Calculated properties

When the lithium magnesium gallium bromide LiMgGa$_2$Br$_5$ (Cmc2$_1$) is calculated with r2SCAN+rVV10, the cell volume is 960.8 Å³, the number of atoms in the cell is 36 and the volume per atom is 26.69 Å³.
We ran r2SCAN meta-GGA on alpha-cristobalite germanium oxide (P4$_1$2$_1$2) and found that its cell volume (Z = 4) is 176.2 Å³.
We ran MACE-MPA-0 (machine-learned potential) on Zn2SiO4 (I4/mmm) and found that its cell volume (Z = 2) is 133.0 Å³.
We ran r2SCAN meta-GGA on Mo$_2$GeCAs (P3m1) and found that its cell volume is 74.05 Å³ and its number of atoms in the cell is 5.